Crystal  Symmetry  Theory  Remark  Result  expt.
a-BPSiOx (B:P:Si = 53:26:21)  -  r2SCAN+rVV10  a learned potential made the glass  harmonic phonon specific heat at 100 K 0.287 J/(g K); harmonic phonon specific heat at 150 K 0.435 J/(g K); harmonic phonon specific heat at 200 K 0.568 J/(g K); harmonic phonon specific heat at 250 K 0.685 J/(g K); harmonic phonon specific heat at room temperature 0.786 J/(g K); harmonic phonon specific heat at 400 K 0.948 J/(g K)  -
trigonal AgF6IrZn  P-31c  r2SCAN  -  Ag-projected ⟨ωph⟩ 86 cm⁻¹; Zn-projected ⟨ωph⟩ 183 cm⁻¹; Ir-projected ⟨ωph⟩ 172 cm⁻¹; F-projected ⟨ωph⟩ 311 cm⁻¹  -
LiNbO3-type manganese metastannate  -  r2SCAN+U  -  formation energy -2.0 eV atom⁻¹  -
monoclinic Co24Ir7LiSc16  C2/m  r2SCAN  -  maximum local magnetic moment 1.66 Bohr magnetons; μ_0M_s 0.00 T; magnitude of the spin polarization at the Fermi level 0.00 %; magnetic energy difference ΔE = E_other − EFM (lowest-energy other order) -9 meV per magnetic atom  -
cubic CoNbNi4  F-43m  r2SCAN  -  volume 12 Å³/atom  -
tetragonal InPo2Tl  I4/mcm  r2SCAN+rVV10  -  formation energy -0.3 eV atom⁻¹  -
Sn3Ge  P-4m2  r2SCAN  -  formation energy 0.0 eV atom⁻¹  -
trigonal Bi2Te3 (bismuth telluride)  P-3m1  r2SCAN+rVV10  -  formation energy -0.3 eV atom⁻¹  Bi2Te3 (R-3m): formation enthalpy = -77.4 kJ/mol (298 K)